{"formula": "hexagonal NbNiSn", "sg": "P6₃/mmc, hexagonal", "xc": "r2SCAN meta-GGA", "quadrupole coupling size (Ni) [MHz]": 15.7, "highest NQR line (Ni) [MHz]": 7.87, "field gradient Vzz (Sn) [×10²¹ V/m²]": 13.1, "field gradient's asymmetry (Sn)": 0.00}
{"formula": "Nb2Mn3Ni", "sg": "P63/mmc", "xc": "r2SCAN meta-GGA", "quadrupole coupling size (Mn) [MHz]": 8.54, "highest NQR line (Mn) [MHz]": 2.31, "field gradient Vzz (Ni) [×10²¹ V/m²]": -1.10, "field gradient's asymmetry (Ni)": 0.73, "quadrupole coupling size (Ni) [MHz]": 4.31, "highest NQR line (Ni) [MHz]": 2.34}
{"formula": "hexagonal Au₂NbVS₄", "sg": "P-6m2, hexagonal", "xc": "r2SCAN meta-GGA", "quadrupole coupling size (V) [MHz]": 4.95, "highest NQR line (V) [MHz]": 0.973}
{"formula": "CsRbGa2I8", "sg": "R-3", "xc": "r2SCAN+rVV10", "quadrupole coupling size (Rb) [MHz]": 0.544, "highest NQR line (Rb) [MHz]": 0.272, "field gradient Vzz (Ga) [×10²¹ V/m²]": -1.03, "field gradient's asymmetry (Ga)": 0.00, "quadrupole coupling size (Ga) [MHz]": 4.28, "highest NQR line (Ga) [MHz]": 2.14}